Calculated properties

Calculations on Li₂Mg(CO₃)₂ in P-1, no. 2 with DFT-HSE06 yield a conventional cell volume of 103.8 Å³, a number of formula units Z of 1 and a volume per atom of 9.440 Å³.

Calculations on MnP-type platinum silicide with DFT-PBE yield a conventional cell volume of 123.1 Å³ and a number of formula units Z of 4.

Calculations on Ge5Si9 in R3m with GFN1-xTB (tight binding) yield a conventional cell volume (hexagonal axes, 42 atoms) of 955.5 Å³.

Calculations on BaSeO₃ (barium selenite) in P2₁/m, no. 11 with DFT-PBEsol yield a conventional cell volume (10 atoms) of 170.3 Å³.

With r2SCAN+rVV10, we obtain for Hf₄TiSi₃O₁₆ in Cm, no. 8 a conventional cell volume (48 atoms) of 530.4 Å³.

With DFT (LDA), we obtain for SrRu₂Ga₃ in P6/mmm, no. 191 a conventional cell volume of 105.0 Å³, a number of formula units Z of 1 and a volume per atom of 17.49 Å³.

With rev-vdW-DF2, we obtain for VTi₂Pt₂S₁₀ in P-3m1, no. 164 a conventional cell volume (Z = 1) of 279.9 Å³.

Calculations on ScReC₂ in R3m, no. 160 with DFT-r2SCAN yield a conventional cell volume (hexagonal axes) of 130.4 Å³ and a number of atoms in the cell of 12.